{"formula": "CsLiAl4Sb2Te4", "sg": "I-4m2", "xc": "r2SCAN+rVV10", "E_f [eV per atom]": -0.66}
{"formula": "Rb4K4Se3S", "sg": "Pm", "xc": "MACE-MPA-0 (machine-learned potential)", "E_f [eV per atom]": -1.07}
{"formula": "Sr2BeUS5", "sg": "Cmc2_1", "xc": "r2SCAN", "E_f [eV per atom]": -1.94}
{"formula": "Sn4Cd2S3Te3", "sg": "P2/m", "xc": "vdW-DF2", "E_f [eV per atom]": -0.39}
{"formula": "MnFe2CoBe8", "sg": "P-4m2", "xc": "r2SCAN", "E_f [eV per atom]": -0.22}
{"formula": "Ag1−xPtx (x = 0.254)", "sg": "Fm-3m", "case": "random solid solution", "xc": "r2SCAN", "E_f [eV per atom]": -0.02}
{"formula": "ordered Zr0.5Ti0.5Zn5", "sg": "C2/m", "xc": "PBEsol", "E_f [eV per atom]": -0.15}
{"formula": "Fr3TeS", "sg": "P-6", "xc": "r2SCAN", "E_f [eV per atom]": -1.14}
{"formula": "NiAg4", "sg": "Immm", "xc": "PBEsol", "E_f [eV per atom]": 0.14}
{"formula": "Ir15Ga16", "sg": "R-3m", "xc": "r2SCAN", "E_f [eV per atom]": -0.45}
{"formula": "Cs2HfCl6", "sg": "Fm-3m", "xc": "r2SCAN+rVV10", "E_f [eV per atom]": -2.41}
{"formula": "Ta3TiV2C6", "sg": "P3m1", "xc": "PET-OMAD-S (machine-learned potential)", "E_f [eV per atom]": -0.67}